First-principles data

PdNiSi2 [P2_1/m, No. 11] | PET-OMat-S (machine-learned potential) | unit cell volume: 109.2 Å³ | number of formula units Z: 2
KZr2Se6 [Immm, No. 71] | r2SCAN+rVV10 | cell volume V: 446.0 Å³ | number of atoms in the cell: 18 | volume per atom: 24.78 Å³